rhombohedral Ag8Ga7RhO16 (space group R-3m, #166) by HSE06 => total spin moment 0.00 μB/formula unit
CsPd2Pb3 (space group P-6m2) by r²SCAN+rVV10 => total spin moment 0.00 μB/formula unit
rhombohedral Sc3CuB (space group R-3c, #167) by PBE => total spin moment 0.00 μB/formula unit
Sc2MnGa (space group P4/mmm) by PBEsol (remark: another spin order may be lower) => total spin moment 1.14 μB/formula unit
NaCl-type PuBi by PBEsol+SOC (remark: other calculations of this phase find no net moment) => total spin moment 4.76 μB/formula unit
trigonal Hf4Ti2C (space group P-3m1, #164) by r²SCAN => total spin moment 0.00 μB/formula unit
orthorhombic La3GeS6 (space group Cmc2_1, #36) by r²SCAN+rVV10 => total spin moment 0.00 μB/formula unit
cubic Cu4CdIn (space group F-43m, #216) by r²SCAN => total spin moment 0.00 μB/formula unit
tetragonal ZrTaCoSi2 (space group I-4m2, #119) by LDA (remark: another spin order may be lower) => total spin moment 1.24 μB/formula unit
tetragonal LaFeAl5 (space group P4/mmm, #123) by r²SCAN => total spin moment 0.00 μB/formula unit
CoRuSi2 (space group P4/mmm) by r²SCAN (remark: the magnetic order is undecided) => total spin moment 0.99 μB/formula unit
trigonal MnAmSbO6 (space group P-31c, #163) by r²SCAN+U => total spin moment 9.0 μB/formula unit
orthorhombic Li2MnSeS (space group I2_12_12_1, #24) by r²SCAN => total spin moment 0.00 μB/formula unit
orthorhombic FeB2O4 (space group C222_1, #20) by r²SCAN+U => total spin moment 0.00 μB/formula unit
Sr5Mg24Ge18 (space group Cmmm) by LDA => total spin moment 0.00 μB/formula unit
trigonal VHfS3Se (space group P3m1, #156) by LDA (VWN) (remark: another spin order may be lower) => total spin moment 0.99 μB/formula unit